Calculated properties

At the HSE06 level, Ga4SnSb2Se [I-42m] shows a cell volume (16 atoms) of 448.6 Å³. According to PET-MAD-S 1.6 (machine-learned potential), Sn3Ge2CPb2 [R3m] has a unit cell volume (hexagonal axes) of 696.2 Å³ and a number of atoms in the cell of 24. According to r2SCAN, Y3NiGa [C2/m] has a cell volume of 485.8 Å³ and a number of atoms in the cell of 20. According to PET-OMat-S (machine-learned potential), orthorhombic CaZnAsH [Cmc2_1] has a unit-cell volume of 291.5 Å³ and a number of atoms in the cell of 16. According to Stillinger-Weber (force field), monoclinic CdHgZn6Te3Se5 [Cm] has a cell volume of 834.5 Å³ and a number of atoms in the cell of 32. According to r2SCAN, BaY2TiO6 [Pnma] has a unit cell volume (Z = 4) of 612.4 Å³ and a volume per atom of 15.31 Å³. According to r2SCAN, orthorhombic ThVN3 [Pmc2_1] has a cell volume V (10 atoms) of 119.6 Å³. According to PBEsol, orthorhombic LaCu2P2 [Fmmm] has a unit cell volume of 329.1 Å³ and a number of atoms in the cell of 20. According to PET-OMAD-S (machine-learned potential), cubic YMg3Pt4Sb4 [P-43m] has a unit cell volume (Z = 1) of 256.5 Å³. At the r2SCAN level, monoclinic MgCd2HgTe4 [Pm] shows a unit cell volume (8 atoms) of 279.5 Å³. According to HSE03, orthorhombic PdNi2AgSn2 [Cmmm] has a unit-cell volume (Z = 2) of 215.2 Å³. According to PBE, tetragonal V9CoC6 [I4/m] has a cell volume V (Z = 2) of 297.9 Å³. According to r2SCAN, monoclinic LuNiCd5 [C2/m] has a conventional cell volume (28 atoms) of 562.2 Å³. According to r2SCAN, double perovskite La2ZnRhO6 has a unit cell volume (20 atoms) of 249.2 Å³. At the PBE0 level, α-Fe shows a volume of the unit cell of 24.62 Å³ and a number of atoms in the cell of 2. According to RPBE, orthorhombic InAlPSb [Pmm2] has a unit cell volume of 115.6 Å³ and a number of formula units Z of 1.